DFT results

SnAg2BeS4 (space group I-42m) by PBEsol (remark: doubtful: the gap is so narrow that the bands may be inverted) => conduction-band effective mass 0.10 m_e
anti-Ruddlesden–Popper Ca4As2O (space group I4/mmm), +1.5% biaxial strain in the (100) plane, other dimensions held by PBEsol => conduction-band effective mass 0.26 m_e
Ca4As2HBr (space group R-3m) by HSE06 => conduction-band effective mass 0.56 m_e
TbNdCs2Te4 (space group P-3m1) by r2SCAN+rVV10 => conduction-band effective mass 0.51 m_e
Ra2NaO6Cl (space group Fm-3m) by r²SCAN => conduction-band effective mass 0.48 m_e
TiNaCl2F2 (space group C2/c) by r2SCAN+U => conduction-band effective mass 13.00 m_e
YSbO3 (space group R3m) by HSE06 => conduction-band effective mass 0.65 m_e
Zn4Pb4Se7Te (space group P3m1) by BLYP => conduction-band effective mass 1.20 m_e